Co3Mg2O8 [C2/m] | N12 | net magnetic moment: 3.00 μB per formula unit
PtCaBa2O6 [Fm-3m] | DFT (r2SCAN) | net magnetic moment: 2.0 μB per formula unit
Ni5P [Cmcm] | DFT (PBE) | net magnetic moment: 0.00 μB per formula unit
calcite-type GaBO3 | r2SCANh | net magnetic moment: 0.00 μB per formula unit
CuMoTe2S6 [P1] | r2SCAN+rVV10 | net magnetic moment: 0.00 μB per formula unit
MoY3N5 [C2/m] | DFT (r2SCAN) | net magnetic moment: 0.00 μB per formula unit
Cd2SbBr2 [P21] | DFT (r2SCAN) | net magnetic moment: 0.00 μB per formula unit
Cu7Se4 [P-43m] | DFT (r2SCAN) | net magnetic moment: 0.00 μB per formula unit